La₂In₃Sn₃ [Pmmm]
functional: r²SCAN
G-modulus: 25.9 GPa
Young's modulus: 67.6 GPa
ν: 0.30
density: 7.42 g/cc
bulk modulus −V(∂P/∂V): 57.1 GPa
universal anisotropy index A^U: 0.26

BaRh2P2 [I4/mmm]
functional: r²SCAN
G-modulus: 49.6 GPa
Young's modulus: 127 GPa
ν: 0.28
density: 6.78 g/cc
bulk modulus −V(∂P/∂V): 92.3 GPa
universal anisotropy index A^U: 0.75

ZrSbSe [Immm]
functional: r2SCAN+rVV10
G-modulus: 53 GPa
Young's modulus: 132 GPa

Ni₇Ir [Fm3̄m]
functional: r²SCAN
G-modulus: 101 GPa
Young's modulus: 261 GPa

In2SnSbTe4 [P2/m]
functional: r2SCAN+rVV10
G-modulus: 21.8 GPa
Young's modulus: 56.5 GPa
ν: 0.29
density: 6.61 g/cc
bulk modulus −V(∂P/∂V): 45.3 GPa
universal anisotropy index A^U: 2.7

MgMn4Si8O22 [P1]
functional: r2SCAN+U
G-modulus: 43.5 GPa
Young's modulus: 109 GPa
ν: 0.26
density: 3.25 g/cc
bulk modulus −V(∂P/∂V): 71.3 GPa
universal anisotropy index A^U: 0.95

Hf₂TaMn₃ [P6₃/mmc]
functional: r²SCAN
G-modulus: 72.3 GPa
Young's modulus: 177 GPa
ν: 0.23
density: 11.7 g/cc
bulk modulus −V(∂P/∂V): 106 GPa
universal anisotropy index A^U: 0.14

AlB2-type uranium disilicide
functional: r²SCAN
G-modulus: 62.6 GPa
Young's modulus: 156 GPa
ν: 0.25
density: 8.77 g/cc
bulk modulus −V(∂P/∂V): 101 GPa
universal anisotropy index A^U: 0.69
experimental value: density = 9.25 g/cm³ (β, hexagonal, theoretical density)